{"formula": "ordered GaSe0.75S0.25", "sg": "P3m1", "xc": "PBE+D3(BJ)", "volume of the unit cell (8 atoms) [Å³]": 190.0}
{"formula": "ScAgSi", "sg": "Pnma", "xc": "DFT (r2SCAN)", "unit-cell volume (12 atoms) [Å³]": 212.3}
{"formula": "tetragonal Bi4Ti3O12", "xc": "DFT (r2SCAN)", "unit-cell volume [Å³]": 475.8, "number of formula units Z": 2}
{"formula": "V2O3F4", "sg": "Cc", "xc": "r2SCAN+U", "unit cell volume (Z = 4) [Å³]": 543.6}
{"formula": "InGa3B2P6", "sg": "C2", "xc": "DFT (PBEsol)", "cell volume V [Å³]": 419.1, "number of formula units Z": 2}
{"formula": "NiCo2Pd", "sg": "P3m1", "xc": "DFT (PBEsol)", "unit-cell volume (Z = 1) [Å³]": 46.56}
{"formula": "NaLa2TaO6", "sg": "R3", "xc": "DFT (PBEsol)", "volume of the conventional unit cell (hexagonal axes) [Å³]": 421.1, "number of atoms in the cell": 30}
{"formula": "ScRhSe3", "sg": "R3c", "xc": "DFT (r2SCAN)", "unit-cell volume (hexagonal axes, 30 atoms) [Å³]": 646.2}
{"formula": "α-TiPt", "xc": "DFT (r2SCAN)", "conventional cell volume (Z = 2) [Å³]": 61.84}
{"formula": "BiNbBr8", "sg": "C2/m", "xc": "PBE+D3(BJ)", "unit-cell volume [Å³]": 643.1, "number of atoms in the cell": 20}
{"formula": "Li2SnI4", "sg": "R-3m", "xc": "r2SCAN+rVV10", "unit cell volume (hexagonal axes, Z = 3) [Å³]": 753.3}
{"formula": "Nb3MoRu", "sg": "Cmcm", "xc": "PET-OMat-S (machine-learned potential)", "volume of the conventional unit cell (Z = 4) [Å³]": 336.8, "volume per atom [Å³]": 16.84}
{"formula": "VMoNbS6", "sg": "Cm", "xc": "rVV10", "unit-cell volume [Å³]": 334.7, "number of formula units Z": 2}
{"formula": "YNiB2", "sg": "Amm2", "xc": "DFT (r2SCAN)", "conventional cell volume (8 atoms) [Å³]": 109.0, "volume per atom [Å³]": 13.63}
{"formula": "Ta3TiC2Si2", "sg": "P3m1", "xc": "rMS-RPBEl", "volume of the conventional unit cell (8 atoms) [Å³]": 107.9}
{"formula": "WNi4", "sg": "I4/m", "xc": "DFT (PBEsol)", "volume of the unit cell (Z = 2) [Å³]": 112.7, "volume per atom [Å³]": 11.27}